formula, space group, functional, result
lithium silver chloride (LiAg3Cl4), "P-43m, no. 215", GFN1-xTB (tight binding), unit cell volume (Z = 1) 197.0 Å³
Zr-Ni-Cu-Al compound ZrNiCuAl, "P-6m2, no. 187", DFT-HSE06, unit cell volume (Z = 2) 119.4 Å³
hafnium titanium vanadium oxide (HfTi2VO6), "R3, no. 146", DFT-r2SCAN, unit cell volume (hexagonal axes) 329.7 Å³; number of atoms in the cell 30
Tl3HoI6, C2, r²SCAN+rVV10, unit cell volume 880.0 Å³; number of atoms in the cell 20
Mo-Co compound MoCo2, "Fd-3m, no. 227", DFT-HSE06, unit cell volume (24 atoms) 300.1 Å³
K3SbSe4, "Cmc21, no. 36", r²SCAN+rVV10, unit cell volume 1005 Å³; number of atoms in the cell 32
FeBaTeO6, "P312, no. 149", r²SCAN+U, unit cell volume (Z = 1) 134.5 Å³
rubidium copper vanadium sulfide (RbCu2VS4), "Ama2, no. 40", optB86b-vdW, unit cell volume 712.6 Å³; number of atoms in the cell 32; volume per atom 22.27 Å³
platinum indium silicide (PtInSi2), "P-1, no. 2", DFT-r2SCAN, unit cell volume (Z = 4) 301.8 Å³; volume per atom 18.86 Å³
scandium iron boride (ScFeB4), "Pbam, no. 55", DFT-r2SCAN, unit cell volume 205.4 Å³; number of formula units Z 4
Zr3S2Se4, "R3, no. 146", r²SCAN+D3(BJ), "unit cell volume (hexagonal axes, 27 atoms) 665.5 Å³"
AlSiP3, Pnma, PET-OMAD-S (machine-learned potential), unit cell volume 349.5 Å³; number of formula units Z 4
Al2AsSb, "Pmm2, no. 25", DFT-PBEsol, unit cell volume 311.6 Å³; number of atoms in the cell 12
Ag2Fe2Rh8AlGa3, I4/mmm, DFT-PBEsol, unit cell volume (32 atoms) 439.0 Å³
Y2Au2Ga, Cmmm, r²SCAN+SOC, unit cell volume 221.0 Å³; number of formula units Z 2
Zn2LaGeN, "Cmcm, no. 63", optPBE-vdW, unit cell volume 349.3 Å³; number of atoms in the cell 20; volume per atom 17.46 Å³